HoCo4B4 [P42/nmc] / r2SCAN meta-GGA / unit cell volume: 171.4 Å³ / number of atoms in the cell: 18 / volume per atom: 9.520 Å³
AlScPAs [Cc] / WC / unit cell volume: 381.9 Å³ / number of formula units Z: 4
CuMnVO5 [C2/c] / r2SCAN meta-GGA / unit cell volume (Z = 4): 365.8 Å³
AlTeBr$_{3}$Cl$_{4}$ [P3] / r2SCAN+D4 / unit cell volume (9 atoms): 306.0 Å³ / volume per atom: 34.00 Å³
PbCaSr [Pnma] / r2SCAN meta-GGA / unit cell volume: 428.6 Å³ / number of formula units Z: 4 / volume per atom: 35.72 Å³
PbGe$_{2}$C [P3m1] / DFT-LDA / unit cell volume: 74.18 Å³ / number of formula units Z: 1
halite (sodium chloride) / r2SCAN meta-GGA / unit cell volume: 175.0 Å³ / number of atoms in the cell: 8
Sr3SnTi2O9 [P4/mmm] / SevenNet-l3i5 (machine-learned potential) / unit cell volume (Z = 1): 192.1 Å³
TbMnO3 [Pnma] / r2SCAN meta-GGA / unit cell volume: 226.8 Å³ / number of formula units Z: 4
Pt$_{2}$PdLaSi$_{2}$ [P$\bar{3}$m1] / r2SCAN meta-GGA / unit cell volume (Z = 1): 108.5 Å³ / volume per atom: 18.09 Å³
SnIn$_{2}$CaSb$_{4}$ [I$\bar{4}$] / r2SCAN meta-GGA / unit cell volume (16 atoms): 602.2 Å³ / volume per atom: 37.64 Å³
Ta$_{2}$FeSe$_{6}$ [P$\bar{3}$1m] / r2SCAN+rVV10 / unit cell volume: 202.0 Å³ / number of formula units Z: 1